{"formula": "vacancy-ordered double perovskite rubidium hafnium chloride", "xc": "DFT (r2SCAN)", "volume of the conventional unit cell (36 atoms) [Å³]": 1044}
{"formula": "Am1 Cu2 La1 O6 Sr1", "sg": "I4mm", "xc": "DFT (r2SCAN)", "unit cell volume [Å³]": 289.3, "number of atoms in the cell": 22, "volume per atom [Å³]": 13.15}
{"formula": "Li1 N1 Ni1", "sg": "Pmc2₁", "xc": "DFT (r2SCAN)", "cell volume [Å³]": 76.44, "number of atoms in the cell": 6}
{"formula": "Ge1 O7 V2", "sg": "R-3c", "xc": "DFT (r2SCAN)", "cell volume V (hexagonal axes) [Å³]": 919.2, "number of atoms in the cell": 60}
{"formula": "Cu4 O4 S1 Te1", "sg": "P2₁3", "xc": "MS2", "unit cell volume (40 atoms) [Å³]": 539.2}
{"formula": "Hf2 N4 Ti1 Zr1", "sg": "Pmmm", "xc": "PET-OMat-S (machine-learned potential)", "cell volume [Å³]": 90.55, "number of formula units Z": 1}
{"formula": "Co1 Cu1 Ni1", "sg": "P4/nmm", "xc": "PET-OMat-S (machine-learned potential)", "unit cell volume (6 atoms) [Å³]": 66.60}
{"formula": "ZnSO₄ (zinc sulfate)", "sg": "F-43m", "xc": "hybrid DFT (HSE06)", "cell volume (Z = 4) [Å³]": 475.0}
{"formula": "Ca2 Fe3 La1 O8", "sg": "Pmc2₁", "xc": "r2SCAN+U", "unit cell volume [Å³]": 345.8, "number of atoms in the cell": 28}
{"formula": "Na1 O4 Se1", "sg": "P-1", "xc": "DFT (PBEsol)", "unit cell volume (12 atoms) [Å³]": 172.8}
{"formula": "TiAl3-type TaPd₃", "xc": "DFT (PBE)", "cell volume V (8 atoms) [Å³]": 124.3}
{"formula": "NbN (niobium nitride)", "sg": "I4₁md", "xc": "DFT (PBEsol)", "conventional cell volume [Å³]": 85.20, "number of formula units Z": 4, "volume per atom [Å³]": 10.65}
{"formula": "Na2GaH5", "sg": "I41/amd", "xc": "DFT (r2SCAN)", "unit cell volume [Å³]": 466.9, "number of atoms in the cell": 32}
{"formula": "B1 Ga3 In4 N8", "sg": "P3m1", "xc": "DFT (PBEsol)", "cell volume V (Z = 1) [Å³]": 203.9}
{"formula": "Hf1 Mg2 Zn3", "sg": "P4/mmm", "xc": "mBEEF", "unit cell volume [Å³]": 103.0, "number of formula units Z": 1}
{"formula": "Mg", "sg": "P63/mmc", "xc": "DFT (r2SCAN)", "volume of the unit cell [Å³]": 136.1, "number of atoms in the cell": 6}
{"formula": "Pb1 S8 Sn3", "sg": "R-3", "xc": "r2SCAN+rVV10", "cell volume V (hexagonal axes, Z = 3) [Å³]": 936.7}
{"formula": "bcc tantalum", "xc": "DFT (PBEsol)", "unit-cell volume [Å³]": 35.34, "number of atoms in the cell": 2}
{"formula": "Ni2Ta6C3S6", "sg": "C2/m", "xc": "r2SCAN+rVV10", "volume of the conventional unit cell [Å³]": 493.3, "number of atoms in the cell": 34}
{"formula": "Ca2SnSe2S", "sg": "Imm2", "xc": "rSCAN", "unit-cell volume (12 atoms) [Å³]": 309.8}
{"formula": "N2 Ta1 V1", "sg": "Pmm2", "xc": "DFT (PBEsol)", "unit cell volume [Å³]": 38.26, "number of formula units Z": 1}
{"formula": "Zr6CN", "sg": "P-31c", "xc": "DFT (r2SCAN)", "conventional cell volume [Å³]": 299.5, "number of formula units Z": 2}
{"formula": "Cu1 In3 S2 Sb2", "sg": "P-4m2", "xc": "r2SCAN+SOC", "unit cell volume [Å³]": 221.2, "number of atoms in the cell": 8, "volume per atom [Å³]": 27.66}
{"formula": "In2 S1 Se2", "sg": "I4₁md", "xc": "DFT (r2SCAN)", "cell volume V (20 atoms) [Å³]": 680.8}